DFT results

| compound | space group | case | method | remark | result |
|---|---|---|---|---|---|
| Y2Rh3In | P-3m1, #164 | - | r2SCAN meta-GGA | - | imaginary part of the dielectric constant due to interband transitions at 0.5 eV 97; imaginary part of the dielectric constant due to interband transitions at 0.75 eV 59; imaginary part of the dielectric constant due to interband transitions at 1 eV 42; imaginary part of the dielectric constant due to interband transitions at 1.25 eV 27; imaginary part of the dielectric constant due to interband transitions at 1.5 eV 20; imaginary part of the dielectric constant due to interband transitions at 2 eV 12 |
| Ac3Os | P6322, #182 | - | linear response in r2SCAN | - | r2SCAN electron-phonon coupling strength 0.47 |
| B2 TiCo | Pm-3m | +2.25% shear strain between [001] and [110] | r2SCAN meta-GGA | - | electronic density of states near the Fermi level (within about 0.2 eV) 0.599 states/eV per atom; average electron speed at the Fermi level 4.179 10⁵ m/s; spin polarization ratio near the Fermi energy 65.72 %; largest local spin magnetic moment μ_spin 1.378 μB; elastic strain energy 1.904 meV per atom; tangential stress 2.062 GPa |
| (110) Ta4Rh surface | I4/m, #87 | 5.0 Å thick layer | HSE12+SOC | - | electronic density of states near the Fermi level (within about 0.2 eV) 0.957 states/eV per atom |
| MoNiAs | P-62m, #189 | - | MACE-MPA-0 (machine-learned potential) | - | lowest zone-centre optic mode frequency (negative when imaginary) 73.73 cm^-1 |
| AgTaO(SeO3)2 | Cmcm | - | r2SCAN+rVV10 shifted to the HSE06 gap | - | long-wavelength refractive index 2.05; high-frequency dielectric constant ε∞ 4.22; refractive index at 589 nm 2.11; long-wavelength refractive-index anisotropy 0.195; birefringence at 589 nm 0.214; constringence 28 |
| Sc3S | Cmcm, #63 | under uniaxial strain of +1.5% in the [010] direction | DFT (PBEsol) | - | electronic density of states near the Fermi level (within about 0.2 eV) 0.937 states/eV per atom; elastic strain energy 0.931 meV per atom; applied uniaxial stress (σ > 0 for tension) 1.220 GPa |
| AlGeP | P3m1, #156 | V_Al center, Wyckoff position 1a (0, 0, 0) | r2SCAN with HSE06 band edges | further charges may be stable | emission linewidth at 300 K for hole capture by the -1 charge state 0.27 eV |
| cubic ReO3 | Pm-3m | (110) surface, ending in half a plane of O over ReO | r2SCAN meta-GGA | - | outward relaxation of surface O atoms relative to the slab center 0.00 Å |
| PdPt6Cu5 | P2/m, #10 | - | r2SCAN meta-GGA | - | Pd 4d contribution to N(EF) in states per eV per Pd atom 1.31; Pt 5d contribution to N(EF) in states per eV per Pt atom 0.92; Cu 3d contribution to N(EF) in states per eV per Cu atom 0.38 |
| AgMnIrCl6 | P-31c, #163 | - | r2SCAN+U shifted to the HSE06 gap | - | index of refraction at 589 nm for light polarized perpendicular to the c-axis 2.12; refractive index nc at 589 nm 2.11 |
| FeCo6 | I4/mmm, #139 | - | r2SCAN meta-GGA | - | computed Eg 0.0 eV |
| CsRbMgBr4 | P21/m | - | r2SCAN+rVV10 shifted to the HSE06 gap | - | direct absorption edge (α = 1 μm⁻¹) 5.67 eV; computed energy difference ΔE (absorption onset minus band gap) 0.32 eV; direct absorption edge (α = 10 μm⁻¹) 6.53 eV; linear absorption coefficient (direct transitions, 589 nm) 0.00 per μm; maximum theoretical PV efficiency for a 0.5-micrometer-thick absorber (direct absorption only) 0.0 % |
| Cu3OF5 | P1, #1 | - | r2SCAN meta-GGA | - | mass density 5.08 g/cm3 |
| Ba4GaSbO8 | Cmmm, #65 | - | r2SCAN meta-GGA | - | energy above the ground-state hull 0.0 meV per atom; atomisation energy per atom 5.18 eV/atom; mass density 6.54 g/cm3; ΔEf with SOC -2.589 eV/atom |
| Ni6AuGe2 | P-3m1, #164 | - | r2SCAN meta-GGA | - | computed Eg 0.0 eV |